Compound  Symmetry  Case  Theory  Result
W2Ti2CN3  Pmm2  -  GGA-PBEsol  Hill-averaged shear modulus G_H 197.1 GPa; Young's modulus (Voigt–Reuss–Hill average) 492.1 GPa; VRH Poisson's ratio 0.248; speed of sound (longitudinal, polycrystalline) 7.389 km s⁻¹; aggregate shear-wave velocity V_S 4.275 km s⁻¹; Θ_D (elastic) 656.7 K
lanthanum oxycarbonate (La2O2(CO3))  C2/c  holes  r2SCAN with spin–orbit coupling  maximum PF/τ at 300 K 12 ×10¹⁰ W/(m K² s); maximum PF/τ at 600 K 20 ×10¹⁰ W/(m K² s); maximum PF/τ at 900 K 22 ×10¹⁰ W/(m K² s)